Simulation summary

[DFT-PBEsol] HfMoN [P3m1]: volume of the unit cell = 40.36 Å³, number of atoms in the cell = 3
[CHGNet 0.3.0 (machine-learned potential)] Ni4ZnO8 [R-3m]: cell volume V (hexagonal axes) = 419.0 Å³, number of atoms in the cell = 39, volume per atom = 10.74 Å³
[SevenNet-l3i5 (machine-learned potential)] In3P2Sb [I-4m2]: volume of the unit cell (Z = 2) = 356.0 Å³
[EAM (force field)] L12 Pd3Fe [Pm-3m]: conventional cell volume = 56.13 Å³, number of atoms in the cell = 4, volume per atom = 14.03 Å³